Simulation summary

When ordered In0.5Ga0.5N (P3m1) is calculated with GFN1-xTB (tight binding), the unit cell volume is 59.91 Å³ and the number of atoms in the cell is 4.
When HfZrVN3 (P3m1) is calculated with r²SCAN+SOC (remark: doubtful), the volume of the unit cell is 130.0 Å³ and the number of atoms in the cell is 12.
When In2AlAs3 (Cc) is calculated with PBEsol, the unit cell volume (Z = 4) is 630.4 Å³.
When hexagonal NiS is calculated with PBEsol, the unit-cell volume is 50.98 Å³ and the number of atoms in the cell is 4.